{"formula": "CoNaCl3", "sg": "Cc", "xc": "PBE", "largest atomic moment [μB]": 2.32, "magnetisation [T]": 0.00, "lead of parallel spins over the best other order [meV per magnetic atom]": -6}
{"formula": "CoGd6Cl10", "sg": "P-1", "xc": "r²SCAN+rVV10", "largest atomic moment [μB]": 7.03, "magnetisation [T]": 0.00}
{"formula": "BaCrSe3", "sg": "P-1", "xc": "r²SCAN+rVV10", "largest atomic moment [μB]": 2.87, "magnetisation [T]": 0.00, "lead of parallel spins over the best other order [meV per magnetic atom]": -1}
{"formula": "CrRhO3", "sg": "R3c", "xc": "r²SCAN+rVV10", "largest atomic moment [μB]": 2.38, "magnetisation [T]": 0.70, "lead of parallel spins over the best other order [meV per magnetic atom]": 5.1}
{"formula": "FeF3", "sg": "Pm-3m", "xc": "r2SCAN", "largest atomic moment [μB]": 3.98, "magnetisation [T]": 0.00, "lead of parallel spins over the best other order [meV per magnetic atom]": -233, "experiment": "FeF3 (R-3c): saturation magnetisation 0.004 T (300 K, weak net moment of antiferromagnet); FeF3 (pyrochlore, Fd-3m): ordered moment 3.32 μB (for Fe, neutron diffraction)"}
{"formula": "RuPdK2O6", "sg": "Imma", "xc": "r2SCAN", "largest atomic moment [μB]": 0.94, "magnetisation [T]": 0.00, "size of the spin polarisation at Fermi level [%]": 0.0, "lead of parallel spins over the best other order [meV per magnetic atom]": -51}
{"formula": "Fe2O5As", "sg": "I4_1md", "xc": "r2SCAN", "largest atomic moment [μB]": 3.70, "magnetisation [T]": 0.00}
{"formula": "CrFeF6", "sg": "P2_1/c", "xc": "HSE06", "largest atomic moment [μB]": 4.12, "magnetisation [T]": 0.00, "lead of parallel spins over the best other order [meV per magnetic atom]": -58}
{"formula": "Ba5Tl2Pb", "sg": "I4/mcm", "xc": "r²SCAN+rVV10", "largest atomic moment [μB]": 0.09, "magnetisation [T]": 0.06, "size of the spin polarisation at Fermi level [%]": 12, "lead of parallel spins over the best other order [meV per magnetic atom]": 9.7}
{"formula": "GaCoMg", "sg": "P4/nmm", "xc": "r2SCAN", "remark": "the magnetic order is undecided", "largest atomic moment [μB]": 0.63, "magnetisation [T]": 0.00, "size of the spin polarisation at Fermi level [%]": 0.0, "lead of parallel spins over the best other order [meV per magnetic atom]": -1.7}
{"formula": "OsRuMn", "sg": "Amm2", "xc": "PBE", "largest atomic moment [μB]": 1.19, "magnetisation [T]": 0.00, "size of the spin polarisation at Fermi level [%]": 0.0, "lead of parallel spins over the best other order [meV per magnetic atom]": -7}
{"formula": "V3F8", "sg": "C2/m", "xc": "r²SCANh", "largest atomic moment [μB]": 2.10, "magnetisation [T]": 0.58, "lead of parallel spins over the best other order [meV per magnetic atom]": 0.0}